Computed values

Ca2Hf3S8 [C2/m] / r²SCAN / 1D u_rms(Ca) at 0 K 0.054 Å / 1D u_rms(Hf) at 0 K 0.035 Å / 1D u_rms(S) at 0 K 0.052 Å
TiVAl2 [I4/mmm] / GGA-PBEsol / magnetic moment 0.0 μB per atom
Sc10Ga3Sb3 [P-62m] / r²SCAN / cell volume per atom 22 Å3/atom
Gd3GaO [P-4m2] / GGA-PBEsol / shear modulus (VRH average) 51.40 GPa / Young's modulus (Voigt–Reuss–Hill average) 128.8 GPa / C11 174.2 GPa / C12 41.89 GPa / C13 44.10 GPa / C33 172.6 GPa
SrGe2P2 [R-3m] / r²SCAN+rVV10 / ΔE_f -0.5 eV atom⁻¹
Ga2Ti7O6 [C2/m] / r²SCAN / SC gap 0.044 meV / London magnetic penetration depth 120 nm / SC coherence length (ξ) 790 nm / electronic specific heat coefficient γ including electron-phonon enhancement 16 mJ/(K² mol of formula units) / electronic density of states N(E_F) for both spin directions 0.32 per eV per atom / ħΩ_p 1.9 eV
MgIn2O4 [Imma], holes / r²SCAN + spin-orbit coupling / S at carrier concentration 1e+18 cm⁻³ and T = 300 K 732 μV K⁻¹ / S at carrier concentration 1e+19 cm⁻³ and T = 300 K 535 μV K⁻¹ / S at carrier concentration 1e+20 cm⁻³ and T = 300 K 348 μV K⁻¹ / S at carrier concentration 1e+21 cm⁻³ and T = 300 K 200 μV K⁻¹
Ca0.25Sr0.75WO4 [I41/a], disordered solid solution / r²SCAN / mixing energy 4.5 meV/atom / ΔH_mix/[x(1 − x)] 0.145 eV per shared site / crystallographic density D_x 6.29 g/cc / volume expansion relative to Vegard's rule 0.1 %